First-principles data

r2SCAN+rVV10 predicts that C4H22Cl3NdO10 (P-1) has a mean Bader basin volume (Nd) of 15.8 Å³, a mean Bader basin volume (H) of 3.1 Å³, a mean Bader basin volume (C) of 6.7 Å³, a mean Bader basin volume (O) of 16.0 Å³ and a mean Bader basin volume (Cl) of 32.1 Å³.